DFT results

crystal  symmetry  theory  result
cubic GaV4Se8  -  PBEsol  unit-cell volume 1016 Å³; number of formula units Z 4
Li2ZnGe  No. 216  revPBE+D3  unit-cell volume (Z = 4) 209.9 Å³
Ga2Al4P3As3  No. 6  MACE-MPA-0+D3(BJ) (machine-learned potential)  unit-cell volume (12 atoms) 257.3 Å³
NiTaMo4  No. 65  PBEsol  unit-cell volume 180.5 Å³; number of formula units Z 2
VSiO(PO4)2  No. 130  r²SCAN+U  unit-cell volume (52 atoms) 621.9 Å³
NaLi2CuS2  No. 72  r2SCAN  unit-cell volume 429.6 Å³; number of atoms in the cell 24; volume per atom 17.90 Å³
PdSeTe  No. 29  PBE  unit-cell volume 278.4 Å³; number of atoms in the cell 12
B20 AuBe  -  SG4  unit-cell volume 100.7 Å³; number of atoms in the cell 8; volume per atom 12.59 Å³
MnPt6Sb  No. 123  r2SCAN  unit-cell volume 126.3 Å³; number of atoms in the cell 8; volume per atom 15.79 Å³
Cs2NaBi  No. 63  r2SCAN  unit-cell volume (16 atoms) 813.1 Å³
Mg3ZnO4  No. 65  PBEsol  unit-cell volume 151.0 Å³; number of formula units Z 2
NaAl(SO4)2  C2/m  r2SCAN  unit-cell volume (Z = 2) 277.0 Å³